First-principles data

RbIn(SeO$_{4}$)$_{2}$ in R$\bar{3}$, #148, temp. 300 K / r2SCAN / lattice thermal conductivity κ$_{L}$ of an individual 100 nm crystallite along the c axis: 0.58 W/(m K)
BiGaTe in Pm, #6, temp. 300 K / r2SCAN+rVV10 / single-grain lattice thermal conductivity κ$_{l}$ (a axis, 100 nm grain): 1.3 W/(m K) / κ$_{L}$ along b in a single 100 nm grain: 3.4 W/(m K) / lattice thermal conductivity κ$_{L}$ of an individual 100 nm crystallite along the c axis: 0.53 W/(m K)